formula & symmetry & theory & result \\
\hline
In$_2$MgGeAsP$_3$ & Cm & DFT-HSE06 & cell volume (16 atoms) 391.4 Å³ \\
Cu$_2$La$_3$ & I4/mmm & DFT-PBEsol & cell volume 249.6 Å³; number of atoms in the cell 10 \\
Sm$_2$O$_6$ & R$\bar{3}$c & DFT-r2SCAN & cell volume (hexagonal axes, 48 atoms) 597.1 Å³ \\
InCr$_2$B & P6$_3$/mmc & DFT-PBEsol & cell volume 100.7 Å³; number of formula units Z 2 \\
ordered GaAs$_{0.6}$P$_{0.4}$ & C2 & DFT-HSE06 & cell volume (20 atoms) 437.4 Å³ \\
beta-Zn2V2O7 & C2/m & DFT-r2SCAN & cell volume 266.6 Å³; number of atoms in the cell 22 \\
PtAgCuAl & Pmmm & PET-OMat-S (machine-learned potential) & cell volume (Z = 1) 58.99 Å³; volume per atom 14.75 Å³ \\
AlMg$_2$ & P$\bar{6}$2m & DFT-r2SCAN & cell volume (Z = 3) 182.7 Å³ \\
bcc Ta & - & CHGNet 0.3.0 (machine-learned potential) & cell volume (2 atoms) 36.72 Å³; volume per atom 18.36 Å³ \\
MnNi2 & I41/amd & DFT-PBEsol & cell volume 264.3 Å³; number of atoms in the cell 24 \\
PdCoK$_2$F$_6$ & P4/mmm & r2SCAN+U & cell volume (Z = 1) 145.3 Å³; volume per atom 14.53 Å³ \\
ReWS$_2$Te$_2$ & P3m1 & rev-vdW-DF2 & cell volume (6 atoms) 128.6 Å³ \\